DFT results

## Cd₆As₃P (space group R-3m)
MACE-MPA-0 (machine-learned potential) results
cell volume (hexagonal axes): 792.8 Å³
number of formula units Z: 3

## TiTaC₂ (space group P4/mmm)
r2SCAN-L results
unit-cell volume (4 atoms): 42.86 Å³
volume per atom: 10.72 Å³

## cubic ScF₃
r2SCAN+D4 results
unit cell volume (4 atoms): 65.20 Å³
volume per atom: 16.30 Å³

## Ge₂STe (space group R-3m)
DFT (PBE) results
cell volume (hexagonal axes): 282.0 Å³
number of formula units Z: 3

## HfCdO₃ (space group I4/mcm)
r2SCAN meta-GGA results
unit cell volume: 253.4 Å³
number of atoms in the cell: 20

## Bi₂Ga₃CuTe₂ (space group P-4m2)
r2SCAN+rVV10 results
unit cell volume (8 atoms): 233.9 Å³

## CrInCs₂Cl₆ (space group Cmmm)
r2SCAN+U results
unit cell volume: 1202 Å³
number of atoms in the cell: 40

## Au₂MgO₄ (space group I4₁/a)
r2SCAN meta-GGA results
cell volume (Z = 4): 331.5 Å³
volume per atom: 11.84 Å³

## PdLa₅Se₈ (space group I-4)
r2SCAN+rVV10 results
unit cell volume: 728.3 Å³
number of atoms in the cell: 28
volume per atom: 26.01 Å³

## AuBa₂P (space group R3m)
DFT (PBEsol) results
cell volume (hexagonal axes): 417.2 Å³
number of formula units Z: 3

## PtPdFe2 (space group P4mm)
DFT (PBE) results
cell volume: 55.56 Å³
number of formula units Z: 1
volume per atom: 13.89 Å³

## AuSrAs (space group P-6m2)
revTPSS results
volume of the conventional unit cell (3 atoms): 74.14 Å³

## C₅H₁₃Cl₃N₂Mg (space group P2₁)
r2SCAN+D3(BJ) results
conventional cell volume (Z = 2): 525.5 Å³

## CuSc₂Y (space group Cmcm)
r2SCAN meta-GGA results
unit cell volume: 370.7 Å³
number of atoms in the cell: 16

## WTaSe₄ (space group P-6m2)
rVV10 results
cell volume V (6 atoms): 132.9 Å³
volume per atom: 22.15 Å³

## AgCoLa₂C (space group P4/mmm)
r2SCAN meta-GGA results
cell volume V: 106.8 Å³
number of formula units Z: 1

## Ti₃S (space group Cmcm)
OFR2 results
cell volume V: 237.3 Å³
number of formula units Z: 4

## TiCaH₄ (space group R-3m)
MACE-MPA-0 (machine-learned potential) results
cell volume (hexagonal axes, Z = 3): 167.2 Å³

## Sn₂Ag (space group P6/mmm)
DFT (PBE) results
unit-cell volume (Z = 1): 74.63 Å³
volume per atom: 24.88 Å³

## Mn₆V₅Si (space group Cmmm)
r2SCAN meta-GGA results
remark: doubtful
volume of the unit cell (24 atoms): 317.5 Å³
volume per atom: 13.23 Å³

## VYO₄ (space group I4₁/amd)
DFT (PBEsol) results
cell volume: 315.6 Å³
number of atoms in the cell: 24

## MoMnSr₂O₆ (space group P2₁/c)
r2SCAN+U results
cell volume V: 257.0 Å³
number of atoms in the cell: 20

## perovskite CaCsCl₃
vdW-DF3-opt2 results
unit cell volume: 153.2 Å³
number of atoms in the cell: 5

## AlCoLiF₆ (space group R3)
r2SCAN+U results
unit cell volume (hexagonal axes): 288.6 Å³
number of formula units Z: 3